r2SCAN predicts that Ta2RuPt (space group P4/mmm) has a bare conduction-electron plasma energy Ep of 7.01 eV, a minimum unscreened plasma energy over polarizations of 6.95 eV, an energy of the lowest-lying plasmon of 14.26 eV, a solar absorptance αs (opaque) of 37 %, a T_vis of a 10 nm film of 16 % and a spectral width of the indefinite-permittivity range of 0.00 eV.
r2SCAN predicts that a neutral Co vacancy in CoNi3Al4 (space group Im-3m) (Co-rich) has a formation energy of 0.84 eV.
r2SCAN predicts that ZrS (space group P63/mmc) has a mean Bader basin volume V_Bader of Zr of 14.5 Å^3 and a mean Bader basin volume V_Bader of S of 20.9 Å^3.
PET-OMat-S (machine-learned potential) predicts that Ni6Au3Zn2Cu (space group C2/m) has a bulk modulus B0 of 161 GPa.
r²SCAN with HSE06 band edges gives Te vacancy in In6TeO12 (space group R-3) (in the growth that favours it most) (remark: further charges may be stable) a formation energy (EF = Eg/2) of 7.82 eV.
HSE06+D3 predicts that BaAgCuSiTe4 (space group I-4) has an enthalpy of formation of -0.61 eV atom⁻¹.
r²SCAN+rVV10 gives Ba(110) on top of C-ended WC(0001) a W_sep of 3.30 J m-2, a work of adhesion (limited to the metal's work of cohesion) of 0.80 J m-2, a contact angle of 0 degrees and an interfacial separation of 2.01 angstrom.
HSE06 predicts that CuH4P2O6 (space group P21/c) has a calculated band gap of 4.47 eV.
r2SCAN gives Ni2InGe (space group P21/m) a reflectance at 450 nm of 51 %, a reflectance at 550 nm of 51 %, a reflectance at 633 nm of 59 % and a reflectance at 650 nm of 59 %.
r2SCAN predicts that MgSn2O3 (space group Pnma) has an enthalpy of formation of -1.84 eV atom⁻¹.
HSE06+SOC predicts that conduction electrons in SbSe (space group Imm2) has a highest power factor normalised by the relaxation time at 300 K of 21 ×10¹⁰ W/(m K² s), a highest power factor normalised by the relaxation time at 600 K of 55 ×10¹⁰ W/(m K² s) and a highest power factor normalised by the relaxation time at 900 K of 89 ×10¹⁰ W/(m K² s).
r2SCAN predicts that Ca2Rh4GeSb3 (space group P-4m2) has a shear modulus of 34.3 GPa, a tensile modulus of 93.3 GPa, a Poisson's coefficient ν of 0.36, a density of 7.60 g cm⁻³, a modulus of hydrostatic compression of 112 GPa and a universal anisotropic index of 0.11.
r2SCAN gives Sr8Rh3RuO16 (space group I-4) a number of electrons in occupied 4d states per Rh atom of 7.0, a DOS-weighted average of E − EF over occupied Rh 4d states of -3.25 eV, a number of electrons in occupied 4d states per Ru atom of 5.7, a DOS-weighted average of E − EF over occupied Ru 4d states of -4.60 eV, a number of electrons in occupied 2p states per O atom of 5.1 and a DOS-weighted average of E − EF over occupied O 2p states of -3.12 eV.
r2SCAN predicts that Hf4Cu2S (space group C2/m) has a DOS at the Fermi level (SOC included) of 0.64 per eV per atom and a SOC-corrected cohesive energy of 5.51 eV atom⁻¹.
HSE06 gives F replacing S (FS) in HfS2 (space group R-3m) (Wyckoff 6c, x = 0, y = 0, z = 0.21) a (+1/0) donor level above the valence band of 1.80 eV and a (+1/0) donor level below the conduction band of 0.02 eV.
r2SCAN gives Zr10AuBi6 (space group P-31m) an abs. cross section per particle volume (small sphere in water, 400–700 nm) of 15 μm²/μm³ and an abs. cross section per particle volume (small sphere in water, 700–1350 nm) of 5.4 μm²/μm³.
r2SCAN predicts that Ta7C (space group C2/m) has a total magnetic moment per atom of 0.00 μB/atom.
r2SCAN predicts that the crystalline W3Mg/amorphous ZrO2 interface (remark: a learned potential made the glass) has an electrode work function (WF) after interface cleavage of 4.453 eV and a W_sep (unrelaxed) of 3.156 J m-2.
r2SCAN gives the (1 1 0) face of Sc2TiO5 (space group Cmc21) (top layer 2 O, then O, from the bulk band edges) a surface ionization potential of 6.70 eV.
r2SCAN gives Co3Ni2Ir6 (space group P-1) an intraband plasma frequency of 2.61 eV, an RMS Fermi velocity of 1.94 ×10⁵ m/s, a figure of merit ρ0λ of 15.7 ×10⁻¹⁶ Ω m², a minimum plasma energy ħω_p of 2.37 eV, a largest intraband plasma frequency of 2.80 eV and a ρλ product along the best axis of 14.0 ×10⁻¹⁶ Ω m².
r2SCAN predicts that the (001) surface of ScHf2Zr3N6 (space group C2/m) (ending in half a plane of ScHf2 over 3 N) has a tensile surface stress τ averaged over in-plane directions of -1.3 N/m.
r2SCAN predicts that Cs2MnTe2 (space group Ibam) has an avg. spin mag. moment per Mn (own + induced) of 4.89 μ_B.
r2SCAN gives SrCaNi2H6 (space group P4/mmm) a calculated band gap of 0.00 eV.
r2SCAN predicts that a Sb substitutional next to a vacancy (SbSi–VSi) in diamond cubic Si (remark: at or just beyond a band edge in HSE06) has a (+2/+1) double donor level above the valence band of -0.16 eV.